Calculated properties

| compound | space group | case | functional | cleavage energy [J/m2] |
|---|---|---|---|---|
| SnZnSe2 | R3m | sheet, 3 layers | MACE-MPA-0+D3(BJ) (machine-learned potential) | 0.41 |